First-principles data

Task: estimate the optB86b-vdW result for ZrBr in R-3m.
Answer: density 5.70 g/cm³, energy above competing phases -22 meV/atom and states at Fermi level 0.18 per eV per atom

Q: What does r²SCAN+rVV10 give for Ca3Fe2Ir2O12 in P1?
A: The density is 6.18 g/cm³, the energy above competing phases is 57 meV/atom and the cohesive energy is 5.33 eV/atom.

Q: What does r²SCAN give for PdBi in P6$_{3}$/mmc?
A: The density is 11.57 g/cm³, the energy above competing phases is -47 meV/atom, the cohesive energy is 3.49 eV/atom and the states at Fermi level is 0.42 per eV per atom.
Measurements on it find a density of 11.88 g/cm³ (sobolevskite, X-ray density).

Task: estimate the r²SCAN+rVV10 result for Sr$_{3}$RhPt$_{2}$ in P6$_{3}$/mcm.
Answer: density 7.74 g/cm³, energy above competing phases 68 meV/atom, cohesive energy 4.59 eV/atom and states at Fermi level 0.33 per eV per atom

Task: estimate the r²SCAN result for Cs$_{7}$PdAsP in Amm2.
Answer: density 2.49 g/cm³ and cohesive energy 1.80 eV/atom

Q: What does r²SCAN give for VCo in P4/mmm (no spin)?
A: The density is 8.00 g/cm³, the cohesive energy is 4.72 eV/atom and the states at Fermi level is 1.08 per eV per atom.

Q: What does PBEsol give for SrCd$_{4}$ in I4/mmm?
A: The density is 6.92 g/cm³ and the states at Fermi level is 0.55 per eV per atom.

Task: estimate the r²SCAN+rVV10 result for K$_{2}$PdPb$_{4}$ in I4/mcm.
Answer: density 6.63 g/cm³, energy above competing phases 3 meV/atom, cohesive energy 2.97 eV/atom and states at Fermi level 0.34 per eV per atom

Q: What does r²SCAN+rVV10 give for K$_{2}$PtBr$_{4}$ in P4/mmm?
A: The density is 4.33 g/cm³, the energy above competing phases is 36 meV/atom and the cohesive energy is 3.25 eV/atom.

Q: What does r²SCAN+rVV10 give for La$_{3}$Ge$_{2}$Cl$_{3}$ in C2/m?
A: The density is 5.45 g/cm³, the energy above competing phases is 56 meV/atom, the cohesive energy is 4.98 eV/atom and the states at Fermi level is 0.31 per eV per atom.

Task: estimate the r²SCAN result for RbNb$_{2}$MoRe$_{3}$Te$_{6}$ in Pm.
Answer: density 7.10 g/cm³ and cohesive energy 4.72 eV/atom

Task: estimate the r²SCAN+rVV10 result for K$_{3}$InBr$_{4}$ in I4/mmm.
Answer: density 3.27 g/cm³, energy above competing phases 17 meV/atom and cohesive energy 3.07 eV/atom

Q: What does r²SCAN give for BaBOF3 in P41212?
A: The density is 4.82 g/cm³ and the cohesive energy is 5.84 eV/atom.

Task: estimate the PBE result for BaAu$_{2}$SnS$_{4}$ in C222$_{1}$.
Answer: density 6.02 g/cm³, energy above competing phases -24 meV/atom and cohesive energy 3.70 eV/atom
As measured, it has a density of 6.34 g/cm³ (orthorhombic, calculated from lattice parameters).

Task: estimate the r²SCAN+rVV10 result for Cs$_{2}$AgYCl$_{6}$ in Fm-3m.
Answer: density 3.74 g/cm³, energy above competing phases -17 meV/atom and cohesive energy 3.93 eV/atom

Q: What does PBEsol give for LiGaAl in P-6m2?
A: The density is 3.40 g/cm³ and the states at Fermi level is 0.34 per eV per atom.

Q: What does PBEsol give for SrMgBiH in P-3m1?
A: The density is 5.41 g/cm³.

Q: What does r²SCAN give for BaZrN$_{2}$ in P4/nmm?
A: The density is 5.83 g/cm³, the energy above competing phases is -136 meV/atom and the cohesive energy is 5.86 eV/atom.

Task: estimate the r²SCAN result for Ba$_{2}$HgSb$_{2}$ in Cmc2$_{1}$.
Answer: density 6.23 g/cm³ and cohesive energy 2.95 eV/atom

Q: What does r²SCAN+rVV10 give for LaCl in R-3m?
A: The density is 4.38 g/cm³, the energy above competing phases is 131 meV/atom, the cohesive energy is 4.59 eV/atom and the states at Fermi level is 0.24 per eV per atom.

Q: What does r²SCAN+U give for NbReO6 in R3?
A: The density is 5.70 g/cm³ and the energy above competing phases is 12 meV/atom.

Q: What does r²SCAN give for Li$_{2}$MnN$_{2}$ in P-3m1?
A: The density is 3.89 g/cm³.

Task: estimate the PBE result for La$_{2}$PuCu$_{2}$ in P4/mbm.
Answer: density 8.41 g/cm³, energy above competing phases 90 meV/atom, cohesive energy 3.83 eV/atom and states at Fermi level 1.56 per eV per atom

Q: What does PBE give for Ti3MoAl2 in P-3m1?
A: The density is 5.05 g/cm³, the energy above competing phases is -32 meV/atom, the cohesive energy is 5.21 eV/atom and the states at Fermi level is 0.39 per eV per atom.